Calculated properties

| compound | space group | theory | calculated E_gap [eV] |
|---|---|---|---|
| Ag4LuS8Sc3 | #156 | r²SCAN | 1.89 |